crystal, space group, case, functional, result
BiAu₈Ag₂, C2/m, -, r2SCAN meta-GGA, energy above the convex hull 73 meV per atom; E_coh 3.19 eV/atom; DOS(E_F) 0.26 per eV per atom; bare Sommerfeld coefficient 6.8 mJ/(mol K²); density ρ 15.58 g cm⁻³; SOC-corrected formation energy 0.046 eV/atom
Pd₂HfP₂, P-3m1, -, PBEsol+DMFT, electronic specific heat coefficient 7.590 mJ/(mol K²)
AlMgSr, C2/m, -, r2SCAN meta-GGA, energy above the convex hull 39 meV per atom; E_coh 2.53 eV/atom; DOS(E_F) 0.61 per eV per atom; bare Sommerfeld coefficient 4.32 mJ/(mol K²); density ρ 2.65 g cm⁻³
Ga₇Pt₃, Im-3m, -, r2SCAN meta-GGA, vib. entropy (50 K) 49 J/(mol K); vib. entropy (100 K) 146 J/(mol K); vib. entropy (200 K) 291 J/(mol K); vib. entropy (298 K) 385 J/(mol K); vib. entropy (600 K) 555 J/(mol K); vib. entropy (1000 K) 682 J/(mol K)
LiCs₂PO₄, Cmc2₁, -, r2SCAN meta-GGA, C_v(50 K) 51.2 J/(mol K); C_v(100 K) 84.8 J/(mol K); C_v(200 K) 123.2 J/(mol K); C_v(298 K) 147.2 J/(mol K); C_v(600 K) 180.0 J/(mol K); C_v(1000 K) 192.0 J/(mol K)
PdNiBaP₄, I-4m2, -, PBEsol+DMFT, electronic specific heat coefficient 5.824 mJ/(mol K²)
NiIrW₂, Pmm2, +3% uniaxial strain along [100], PBEsol+DMFT, electronic specific heat coefficient 6.708 mJ/(mol K²)
WAlGe, F222, -, r2SCAN meta-GGA, energy above the convex hull 57 meV per atom; E_coh 5.18 eV/atom; DOS(E_F) 0.42 per eV per atom; bare Sommerfeld coefficient 3.00 mJ/(mol K²); density ρ 10.48 g cm⁻³; SOC-corrected formation energy -0.021 eV/atom
SrZr(PO4)2, P-1, -, r2SCAN meta-GGA, vib. entropy (50 K) 16 J/(mol K); vib. entropy (100 K) 56 J/(mol K); vib. entropy (200 K) 140 J/(mol K); vib. entropy (298 K) 212 J/(mol K); vib. entropy (600 K) 374 J/(mol K); vib. entropy (1000 K) 514 J/(mol K)
NaGe₂N₃, Cmc2₁, -, "r2SCAN, quasi-harmonic to first order, at constant pressure, with the electrons' part, if any", heat capacity at constant pressure at 300 K (r2SCAN) 107.4 J/(mol K)
Sr2Ca3, Ibam, -, r2SCAN meta-GGA, energy above the convex hull 70 meV per atom; E_coh 1.90 eV/atom; DOS(E_F) 0.72 per eV per atom; bare Sommerfeld coefficient 8.50 mJ/(mol K²); density ρ 2.01 g cm⁻³
GaRhLaCa, Amm2, -, r2SCAN meta-GGA, energy above the convex hull 37 meV per atom; E_coh 4.22 eV/atom; DOS(E_F) 0.67 per eV per atom; bare Sommerfeld coefficient 6.28 mJ/(mol K²); density ρ 5.87 g cm⁻³
Co₂LiSbSe₄, I-42m, -, PBEsol+DMFT, electronic specific heat coefficient 40.720 mJ/(mol K²)
Ni₅Ir (10-10) surface, P-62m, 3.8 Å film, PBEsol+DMFT, electronic specific heat coefficient 125.94 mJ/(mol K²)
GaNiO₃, P-1, -, r2SCAN+U, vib. entropy (50 K) 2.5 J/(mol K); vib. entropy (100 K) 13.5 J/(mol K); vib. entropy (200 K) 46.5 J/(mol K); vib. entropy (298 K) 79.0 J/(mol K); vib. entropy (600 K) 152.5 J/(mol K); vib. entropy (1000 K) 212.5 J/(mol K)
Rh₃ErSi₂, Imma, -, r2SCAN meta-GGA, energy above the convex hull 0.0 meV per atom; DOS(E_F) 0.15 per eV per atom; bare Sommerfeld coefficient 2.16 mJ/(mol K²); density ρ 9.47 g cm⁻³